Calculated properties

Ti2RhNiSb2 (R3m); PBEsol+DMFT; electronic heat capacity coefficient γ 14.814 mJ/(mol K²)
tetragonal ZrTiCoSi<sub>2</sub> (No. 119); PBEsol+DMFT; electronic heat capacity coefficient γ 25.210 mJ/(mol K²)